Calculated properties

Li₇TaO₆ (lithium tantalum oxide) (#146) by DFT-r2SCAN -> hole Fröhlich polaron binding energy 362 meV, electron Fröhlich polaron binding energy 511 meV
β-SrCN2 (R-3m) by DFT-r2SCAN -> hole Fröhlich polaron binding energy 180 meV, electron Fröhlich polaron binding energy 125 meV